Calculated properties

r²SCAN run on HfCuSi [P6_3/mmc, No. 194] finished: formation energy = -0.58 eV per atom